Computed values

PET-OMAD-S (machine-learned potential) gives AlInN₂ (space group P3m1, #156) a cell volume V (4 atoms) of 51.68 Å³ and a volume per atom of 12.92 Å³. PET-OMAD-S+D3(BJ) (machine-learned potential) predicts that AgAlS2 (space group P3m1) has a cell volume V of 69.05 Å³ and a number of formula units Z of 1.